Simulation summary

[r²SCAN+rVV10] N1 Sb1 Sr2 Zn1 (P21/m, No. 11), (10-1) slab, Sb-terminated, with Sr beneath: outward displacement of the outermost Sb atoms relative to the slab centre = -0.12 Å
[r²SCAN] Ca1 Na2 Np1 O4 (P2/m, No. 10): electron effective mass along [010] = 2.5 m₀, electron effective mass along the c axis = 3.4 m₀, me* (⊥ bc) = 10 m₀
[r²SCAN] Bi1 Cu1 Mg1 S3 (P21/m, No. 11): electric field gradient Vzz at Bi = 9.90 ×10²¹ V/m², quadrupole asymmetry parameter for bismuth = 0.99, Bi quadrupolar coupling magnitude = 101 MHz, highest NQR transition frequency for Bi = 15.4 MHz, electric field gradient Vzz at Cu = 5.67 ×10²¹ V/m², quadrupole asymmetry parameter for copper = 0.36
[r²SCAN] Cd1 Mg1 S2 (P4/mmm, No. 123): electric field gradient Vzz at Mg = 0.03 ×10²¹ V/m², quadrupole asymmetry parameter for magnesium = 0.00, Mg quadrupolar coupling magnitude = 0.142 MHz, highest NQR transition frequency for Mg = 0.043 MHz, electric field gradient Vzz at Cd = 0.069 ×10²¹ V/m², quadrupole asymmetry parameter for cadmium = 0.00